DFT results

BiMn7O12 (Cm) was studied in r²SCAN, where its formation energy equals -1.97 eV/atom.
Within GGA-PBEsol, AsC$_{2}$SbSc$_{4}$ (P$\bar{6}$m2, hexagonal) is found to have an average volume per atom of 16.7 Å3/atom.
the Gd$_{2}$O$_{2}$Se$_{2}$V (4 0 $\bar{1}$) surface (C2/m, monoclinic) was studied in r²SCAN, where its surface formation energy equals 0.71 J m-2.
Pt$_{2}$ScSi$_{2}$ (I4/mmm, tetragonal) was studied in GGA-PBEsol (remark: without LO-TO splitting), where its highest phonon wavenumber at q = 0 (without LO–TO splitting) equals 544 cm-1.